Computed values

| Formula | Space group | Theory | Result |
|---|---|---|---|
| Pd4Pt4Au | I4/mmm | DFT (r2SCAN) | unscreened plasma frequency 6.02 eV; root-mean-square Fermi velocity 3.83 ×10⁵ m/s; product of resistivity and mean free path 6.55 ×10⁻¹⁶ Ω m²; minimum plasma frequency 5.89 eV; plasma frequency along the direction where it is highest 6.08 eV; ρλ product along the best axis 6.46 ×10⁻¹⁶ Ω m² |
| Zr3Ir2In3 | P-62m, No. 189 | DFT (r2SCAN) | unscreened plasma frequency 3.33 eV; root-mean-square Fermi velocity 5.05 ×10⁵ m/s; product of resistivity and mean free path 23.9 ×10⁻¹⁶ Ω m²; minimum plasma frequency 2.19 eV; plasma frequency along the direction where it is highest 4.86 eV; ρλ product along the best axis 11.8 ×10⁻¹⁶ Ω m² |
| ScTaNb2C4 | P2/m, No. 10 | DFT (r2SCAN) | unscreened plasma frequency 5.24 eV; root-mean-square Fermi velocity 6.47 ×10⁵ m/s; product of resistivity and mean free path 12.1 ×10⁻¹⁶ Ω m²; minimum plasma frequency 5.03 eV; plasma frequency along the direction where it is highest 5.42 eV; ρλ product along the best axis 11.3 ×10⁻¹⁶ Ω m² |
| Eu2Pt2In | C2/c, No. 15 | DFT (r2SCAN) | unscreened plasma frequency 2.25 eV; root-mean-square Fermi velocity 2.71 ×10⁵ m/s; product of resistivity and mean free path 30.7 ×10⁻¹⁶ Ω m²; minimum plasma frequency 1.94 eV; plasma frequency along the direction where it is highest 2.73 eV; ρλ product along the best axis 22.9 ×10⁻¹⁶ Ω m² |
| La2PdSn3 | Pmm2, No. 25 | DFT (r2SCAN) | unscreened plasma frequency 2.44 eV; root-mean-square Fermi velocity 4.46 ×10⁵ m/s; product of resistivity and mean free path 39.0 ×10⁻¹⁶ Ω m²; minimum plasma frequency 2.15 eV; plasma frequency along the direction where it is highest 2.66 eV; ρλ product along the best axis 33.9 ×10⁻¹⁶ Ω m² |
| Na3Cr2ZrS6 | C2/m, No. 12 | DFT (r2SCAN) | unscreened plasma frequency 0.94 eV; root-mean-square Fermi velocity 1.37 ×10⁵ m/s; product of resistivity and mean free path 80.5 ×10⁻¹⁶ Ω m²; minimum plasma frequency 0.53 eV; plasma frequency along the direction where it is highest 1.12 eV; ρλ product along the best axis 60.4 ×10⁻¹⁶ Ω m² |
| samarium ditelluride | P4/nmm, No. 129 | r2SCAN+rVV10 | unscreened plasma frequency 4.91 eV; root-mean-square Fermi velocity 12.8 ×10⁵ m/s; product of resistivity and mean free path 27.3 ×10⁻¹⁶ Ω m²; minimum plasma frequency 0.47 eV; plasma frequency along the direction where it is highest 6.01 eV; ρλ product along the best axis 18.3 ×10⁻¹⁶ Ω m² |
| Sr2Ag3Ga5 | P-4m2 | DFT (r2SCAN) | unscreened plasma frequency 5.19 eV; root-mean-square Fermi velocity 7.99 ×10⁵ m/s; product of resistivity and mean free path 15.3 ×10⁻¹⁶ Ω m²; minimum plasma frequency 3.34 eV; plasma frequency along the direction where it is highest 5.90 eV; ρλ product along the best axis 12.1 ×10⁻¹⁶ Ω m² |
| LaMg11In | C2/m, No. 12 | DFT (r2SCAN) | unscreened plasma frequency 4.29 eV; root-mean-square Fermi velocity 6.84 ×10⁵ m/s; product of resistivity and mean free path 19.8 ×10⁻¹⁶ Ω m²; minimum plasma frequency 3.66 eV; plasma frequency along the direction where it is highest 5.34 eV; ρλ product along the best axis 13.7 ×10⁻¹⁶ Ω m² |
| Zn3GaAl | P63mc, No. 186 | DFT (r2SCAN) | unscreened plasma frequency 9.03 eV; root-mean-square Fermi velocity 13.0 ×10⁵ m/s; product of resistivity and mean free path 8.28 ×10⁻¹⁶ Ω m²; minimum plasma frequency 8.72 eV; plasma frequency along the direction where it is highest 9.61 eV; ρλ product along the best axis 8.13 ×10⁻¹⁶ Ω m² |
| Sr2PdAs3 | Fmmm, No. 69 | r2SCAN+rVV10 | unscreened plasma frequency 3.01 eV; root-mean-square Fermi velocity 4.42 ×10⁵ m/s; product of resistivity and mean free path 28.5 ×10⁻¹⁶ Ω m²; minimum plasma frequency 1.47 eV; plasma frequency along the direction where it is highest 4.52 eV; ρλ product along the best axis 14.8 ×10⁻¹⁶ Ω m² |
| ZrPd3Zn2 | P-3m1, No. 164 | DFT (r2SCAN) | unscreened plasma frequency 4.10 eV; root-mean-square Fermi velocity 4.31 ×10⁵ m/s; product of resistivity and mean free path 13.6 ×10⁻¹⁶ Ω m²; minimum plasma frequency 3.11 eV; plasma frequency along the direction where it is highest 4.52 eV; ρλ product along the best axis 11.5 ×10⁻¹⁶ Ω m² |
| Zr2Rh | Cmcm, No. 63 | DFT (r2SCAN) | unscreened plasma frequency 4.06 eV; root-mean-square Fermi velocity 3.96 ×10⁵ m/s; product of resistivity and mean free path 12.9 ×10⁻¹⁶ Ω m²; minimum plasma frequency 2.53 eV; plasma frequency along the direction where it is highest 5.08 eV; ρλ product along the best axis 8.48 ×10⁻¹⁶ Ω m² |
| Mg2Pt3Zn2 | C2/m, No. 12 | DFT (r2SCAN) | unscreened plasma frequency 5.88 eV; root-mean-square Fermi velocity 8.51 ×10⁵ m/s; product of resistivity and mean free path 12.7 ×10⁻¹⁶ Ω m²; minimum plasma frequency 5.80 eV; plasma frequency along the direction where it is highest 6.03 eV; ρλ product along the best axis 12.0 ×10⁻¹⁶ Ω m² |
| CrNi5Pt6 | Immm | DFT (r2SCAN) | unscreened plasma frequency 5.55 eV; root-mean-square Fermi velocity 3.84 ×10⁵ m/s; product of resistivity and mean free path 7.45 ×10⁻¹⁶ Ω m²; minimum plasma frequency 5.46 eV; plasma frequency along the direction where it is highest 5.62 eV; ρλ product along the best axis 7.44 ×10⁻¹⁶ Ω m² |
| Zr2Au | I4/mmm, No. 139 | DFT (r2SCAN) | unscreened plasma frequency 3.66 eV; root-mean-square Fermi velocity 5.17 ×10⁵ m/s; product of resistivity and mean free path 20.3 ×10⁻¹⁶ Ω m²; minimum plasma frequency 3.55 eV; plasma frequency along the direction where it is highest 3.72 eV; ρλ product along the best axis 19.6 ×10⁻¹⁶ Ω m² |
| Zr2MnZn6 | P-3m1, No. 164 | DFT (r2SCAN) | unscreened plasma frequency 2.55 eV; root-mean-square Fermi velocity 2.84 ×10⁵ m/s; product of resistivity and mean free path 23.5 ×10⁻¹⁶ Ω m²; minimum plasma frequency 2.10 eV; plasma frequency along the direction where it is highest 2.75 eV; ρλ product along the best axis 20.8 ×10⁻¹⁶ Ω m² |
| ZrFe4Ga | F-43m, No. 216 | DFT (r2SCAN) | unscreened plasma frequency 3.31 eV; root-mean-square Fermi velocity 2.43 ×10⁵ m/s; product of resistivity and mean free path 13.0 ×10⁻¹⁶ Ω m²; spin polarization P of the electric current 41 % |
| LaMgSn | Pnma, No. 62 | DFT (r2SCAN) | unscreened plasma frequency 2.18 eV; root-mean-square Fermi velocity 3.37 ×10⁵ m/s; product of resistivity and mean free path 40.2 ×10⁻¹⁶ Ω m²; minimum plasma frequency 1.77 eV; plasma frequency along the direction where it is highest 2.49 eV; ρλ product along the best axis 34.2 ×10⁻¹⁶ Ω m² |
| Ba6N3Se | P21/m | r2SCAN+rVV10 | unscreened plasma frequency 0.97 eV; root-mean-square Fermi velocity 3.40 ×10⁵ m/s; product of resistivity and mean free path 182 ×10⁻¹⁶ Ω m²; minimum plasma frequency 0.27 eV; plasma frequency along the direction where it is highest 1.61 eV; ρλ product along the best axis 68.1 ×10⁻¹⁶ Ω m² |
| Mg6Ga5Ge | Cmmm, No. 65 | DFT (r2SCAN) | unscreened plasma frequency 8.73 eV; root-mean-square Fermi velocity 12.7 ×10⁵ m/s; product of resistivity and mean free path 8.61 ×10⁻¹⁶ Ω m²; minimum plasma frequency 8.13 eV; plasma frequency along the direction where it is highest 9.05 eV; ρλ product along the best axis 8.18 ×10⁻¹⁶ Ω m² |
| Zr2MoAl | P4/mmm | DFT (r2SCAN) | unscreened plasma frequency 4.12 eV; root-mean-square Fermi velocity 4.69 ×10⁵ m/s; product of resistivity and mean free path 14.2 ×10⁻¹⁶ Ω m²; minimum plasma frequency 3.17 eV; plasma frequency along the direction where it is highest 4.52 eV; ρλ product along the best axis 11.8 ×10⁻¹⁶ Ω m² |
| Sr3MgPd8 | R3m | DFT (r2SCAN) | unscreened plasma frequency 3.25 eV; root-mean-square Fermi velocity 3.65 ×10⁵ m/s; product of resistivity and mean free path 18.0 ×10⁻¹⁶ Ω m²; minimum plasma frequency 3.19 eV; plasma frequency along the direction where it is highest 3.28 eV; ρλ product along the best axis 17.6 ×10⁻¹⁶ Ω m² |
| TaNbRuPt | Pmmm, No. 47 | DFT (r2SCAN) | unscreened plasma frequency 7.04 eV; root-mean-square Fermi velocity 6.32 ×10⁵ m/s; product of resistivity and mean free path 6.59 ×10⁻¹⁶ Ω m²; minimum plasma frequency 6.81 eV; plasma frequency along the direction where it is highest 7.26 eV; ρλ product along the best axis 6.38 ×10⁻¹⁶ Ω m² |
| Ta2Be17 | R-3m, No. 166 | DFT (r2SCAN) | unscreened plasma frequency 4.38 eV; root-mean-square Fermi velocity 5.92 ×10⁵ m/s; product of resistivity and mean free path 15.9 ×10⁻¹⁶ Ω m²; minimum plasma frequency 4.27 eV; plasma frequency along the direction where it is highest 4.61 eV; ρλ product along the best axis 14.5 ×10⁻¹⁶ Ω m² |
| Ba6BiSe2At3 | C2/m, No. 12 | r2SCAN+rVV10 | unscreened plasma frequency 2.75 eV; root-mean-square Fermi velocity 5.38 ×10⁵ m/s; product of resistivity and mean free path 35.9 ×10⁻¹⁶ Ω m²; minimum plasma frequency 2.52 eV; plasma frequency along the direction where it is highest 2.87 eV; ρλ product along the best axis 33.8 ×10⁻¹⁶ Ω m² |
| Ba2Ni5Ge3 | Ibam | DFT (r2SCAN) | unscreened plasma frequency 2.55 eV; root-mean-square Fermi velocity 2.87 ×10⁵ m/s; product of resistivity and mean free path 23.8 ×10⁻¹⁶ Ω m²; minimum plasma frequency 0.78 eV; plasma frequency along the direction where it is highest 3.87 eV; ρλ product along the best axis 11.0 ×10⁻¹⁶ Ω m² |
| YZnGa | Imm2 | DFT (r2SCAN) | unscreened plasma frequency 4.88 eV; root-mean-square Fermi velocity 5.70 ×10⁵ m/s; product of resistivity and mean free path 12.6 ×10⁻¹⁶ Ω m²; minimum plasma frequency 4.19 eV; plasma frequency along the direction where it is highest 5.72 eV; ρλ product along the best axis 8.93 ×10⁻¹⁶ Ω m² |
| NdPd2Si | Pnma | DFT (r2SCAN) | unscreened plasma frequency 2.35 eV; root-mean-square Fermi velocity 3.11 ×10⁵ m/s; product of resistivity and mean free path 29.7 ×10⁻¹⁶ Ω m²; minimum plasma frequency 1.68 eV; plasma frequency along the direction where it is highest 2.65 eV; ρλ product along the best axis 23.4 ×10⁻¹⁶ Ω m² |
| Rb10Au4S | R-3m | DFT (r2SCAN) | unscreened plasma frequency 1.36 eV; root-mean-square Fermi velocity 2.35 ×10⁵ m/s; product of resistivity and mean free path 67.4 ×10⁻¹⁶ Ω m²; minimum plasma frequency 0.85 eV; plasma frequency along the direction where it is highest 1.56 eV; ρλ product along the best axis 52.4 ×10⁻¹⁶ Ω m² |
| RhAgIn2 | P4/mmm, No. 123 | DFT (r2SCAN) | unscreened plasma frequency 5.73 eV; root-mean-square Fermi velocity 6.55 ×10⁵ m/s; product of resistivity and mean free path 11.9 ×10⁻¹⁶ Ω m²; minimum plasma frequency 5.30 eV; plasma frequency along the direction where it is highest 6.51 eV; ρλ product along the best axis 9.73 ×10⁻¹⁶ Ω m² |
| Ni9InSi2 | P4/mmm | DFT (r2SCAN) | unscreened plasma frequency 2.38 eV; root-mean-square Fermi velocity 1.89 ×10⁵ m/s; product of resistivity and mean free path 20.4 ×10⁻¹⁶ Ω m²; minimum plasma frequency 1.89 eV; plasma frequency along the direction where it is highest 2.59 eV; ρλ product along the best axis 17.3 ×10⁻¹⁶ Ω m² |